InAlCl4 (space group Pnma) was studied in r2SCAN+rVV10 shifted to the HSE06 gap, where its E_onset (direct absorption, α = 1/μm) equals 5.17 eV, its computed absorption threshold measured from the band-gap energy equals 0.33 eV, its E_onset (direct absorption, α = 10/μm) equals 5.30 eV, its coefficient of direct absorption for 589 nm light equals 0.00 per μm and its photovoltaic efficiency limit of a 0.5 μm film from direct optical transitions equals 0.0 %.
Within r2SCAN shifted to the HSE06 gap, Ba2PbAs2O6 (space group R-3m) is found to have an E_onset (direct absorption, α = 1/μm) of 4.12 eV, a computed absorption threshold measured from the band-gap energy of 0.40 eV, an E_onset (direct absorption, α = 10/μm) of 4.26 eV, a coefficient of direct absorption for 589 nm light of 0.00 per μm and a photovoltaic efficiency limit of a 0.5 μm film from direct optical transitions of 0.0 %.
triclinic C10H20MnO12 (space group No. 2) was studied in r2SCAN+U+rVV10 shifted to the HSE06 gap, where its E_onset (direct absorption, α = 1/μm) equals 4.25 eV, its computed absorption threshold measured from the band-gap energy equals 0.00 eV, its E_onset (direct absorption, α = 10/μm) equals 4.62 eV, its coefficient of direct absorption for 589 nm light equals 0.00 per μm and its photovoltaic efficiency limit of a 0.5 μm film from direct optical transitions equals 0.0 %.
Within r2SCAN+U shifted to the HSE06 gap, orthorhombic K4 O10 U3 (space group No. 65) is found to have an E_onset (direct absorption, α = 1/μm) of 4.47 eV, a computed absorption threshold measured from the band-gap energy of 1.73 eV, an E_onset (direct absorption, α = 10/μm) of 4.74 eV, a coefficient of direct absorption for 589 nm light of 0.00 per μm and a photovoltaic efficiency limit of a 0.5 μm film from direct optical transitions of 0.2 %.
Within r2SCAN+rVV10 shifted to the HSE06 gap, CsAgCaCl4 (space group P21/m) is found to have an E_onset (direct absorption, α = 1/μm) of 5.18 eV, a computed absorption threshold measured from the band-gap energy of 0.22 eV, an E_onset (direct absorption, α = 10/μm) of 6.21 eV, a coefficient of direct absorption for 589 nm light of 0.00 per μm and a photovoltaic efficiency limit of a 0.5 μm film from direct optical transitions of 0.0 %.
Within r2SCAN shifted to the HSE06 gap, Sr3In2(PO4)4 (space group P21/c) is found to have an E_onset (direct absorption, α = 1/μm) of 6.73 eV, a computed absorption threshold measured from the band-gap energy of 0.83 eV, an E_onset (direct absorption, α = 10/μm) of 7.41 eV, a coefficient of direct absorption for 589 nm light of 0.00 per μm and a photovoltaic efficiency limit of a 0.5 μm film from direct optical transitions of 0.0 %.
Rb3VO(CO3)(O2)2 (space group Cm) was studied in r2SCAN shifted to the HSE06 gap, where its E_onset (direct absorption, α = 1/μm) equals 4.23 eV, its computed absorption threshold measured from the band-gap energy equals 0.10 eV, its E_onset (direct absorption, α = 10/μm) equals 4.51 eV, its coefficient of direct absorption for 589 nm light equals 0.00 per μm and its photovoltaic efficiency limit of a 0.5 μm film from direct optical transitions equals 0.0 %.
Within r2SCAN+rVV10 shifted to the HSE06 gap, rhombohedral Br6 Li1 Pb2 Tl1 (space group No. 146) is found to have an E_onset (direct absorption, α = 1/μm) of 3.48 eV, a computed absorption threshold measured from the band-gap energy of 0.03 eV, an E_onset (direct absorption, α = 10/μm) of 3.88 eV, a coefficient of direct absorption for 589 nm light of 0.00 per μm and a photovoltaic efficiency limit of a 0.5 μm film from direct optical transitions of 1.3 %.
monoclinic Br6 Ca2 Hg1 (space group No. 12) was studied in r2SCAN+rVV10 shifted to the HSE06 gap, where its E_onset (direct absorption, α = 1/μm) equals 3.37 eV, its computed absorption threshold measured from the band-gap energy equals 0.32 eV, its E_onset (direct absorption, α = 10/μm) equals 3.78 eV, its coefficient of direct absorption for 589 nm light equals 0.00 per μm and its photovoltaic efficiency limit of a 0.5 μm film from direct optical transitions equals 1.7 %.
Cs2KAl3F12 (space group R-3m) was studied in r2SCAN shifted to the HSE06 gap, where its E_onset (direct absorption, α = 1/μm) equals 9.57 eV, its computed absorption threshold measured from the band-gap energy equals 0.16 eV, its E_onset (direct absorption, α = 10/μm) equals 10.64 eV, its coefficient of direct absorption for 589 nm light equals 0.00 per μm and its photovoltaic efficiency limit of a 0.5 μm film from direct optical transitions equals 0.0 %.
monoclinic Al2 Ca1 O10 Si3 (space group No. 9) was studied in r2SCAN shifted to the HSE06 gap, where its E_onset (direct absorption, α = 1/μm) equals 7.19 eV, its computed absorption threshold measured from the band-gap energy equals 0.70 eV, its E_onset (direct absorption, α = 10/μm) equals 8.36 eV, its coefficient of direct absorption for 589 nm light equals 0.00 per μm and its photovoltaic efficiency limit of a 0.5 μm film from direct optical transitions equals 0.0 %.
trigonal Ba1 I1 O6 Tb1 (space group No. 149) was studied in r2SCAN shifted to the HSE06 gap (remark: 4f levels left out), where its E_onset (direct absorption, α = 1/μm) equals 4.94 eV, its computed absorption threshold measured from the band-gap energy equals 0.86 eV, its E_onset (direct absorption, α = 10/μm) equals 5.35 eV, its coefficient of direct absorption for 589 nm light equals 0.00 per μm and its photovoltaic efficiency limit of a 0.5 μm film from direct optical transitions equals 0.0 %.